[r2SCAN meta-GGA] ilmenite-type CuVO3 (space group R-3): Fröhlich α for holes = 0.86, Frohlich parameter (electron) = 0.63